DFT results

Compound  Symmetry  Case  Theory  Result
tetragonal Nb3Si2  P4/mbm, #127  -  DFT-PBEsol  lattice constant a 6.702 angstrom; c 3.476 angstrom; ρ_calc 7.125 g/cm^3; average nearest-neighbour interatomic distance 2.529 angstrom
CoPt2Ni9  P-3m1  -0.5% biaxial strain in the (0001) plane  DFT-PBEsol  lattice constant a 5.013 angstrom; c 6.179 angstrom; ρ_calc 12.07 g/cm^3; average nearest-neighbour interatomic distance 2.478 angstrom; shortest Co–neighbor distance in the first coordination shell 2.467 angstrom; longest Co bond length in the first coordination shell 2.506 angstrom
orthorhombic V4Pd  Fmmm, #69  -  DFT-r2SCAN  lattice constant a 4.237 angstrom; unit-cell parameter b 4.242 angstrom; c 15.11 angstrom; ρ_calc 7.589 g/cm^3; average nearest-neighbour interatomic distance 2.570 angstrom; average bond length from Pd to its 14 closest atoms 2.821 angstrom
cubic CaYAgCu  F-43m, #216  Ag-site Zn, site fraction 1/8  DFT-r2SCAN  lattice constant a 7.121 angstrom; doped-site bond distance d_avg, averaged over the 8 nearest neighbours 3.061 angstrom; atomic volume change ΔΩ/Ω0 -0.261 %
monoclinic SnGe3SeTe3  Pm, #6  -1% isotropic strain within the (001) plane  r2SCAN+rVV10  lattice constant a 4.687 angstrom; unit-cell parameter b 4.069 angstrom; c 11.67 angstrom; ρ_calc 5.954 g/cm^3; average nearest-neighbour interatomic distance 2.696 angstrom; shortest Ge–neighbor distance in the first coordination shell 2.518 angstrom
rhombohedral Li4NBr  R-3m, #166  -  DFT-HSE06  lattice constant a 3.696 angstrom; c 20.51 angstrom; ρ_calc 2.498 g/cm^3; average nearest-neighbour interatomic distance 2.098 angstrom
tetragonal La2Rh3ZnP4  P-4m2, #115  Zn-site Mg, site fraction 1/4  DFT-r2SCAN  lattice constant a 4.226 angstrom; c 9.725 angstrom; doped-site bond distance d_avg, averaged over the 4 nearest neighbours 2.564 angstrom; atomic volume change ΔΩ/Ω0 0.634 %
cubic Ba2MgSbO6  Fm-3m, #225  -  DFT-r2SCAN  lattice constant a 8.194 angstrom; ρ_calc 6.239 g/cm^3; average nearest-neighbour interatomic distance 2.183 angstrom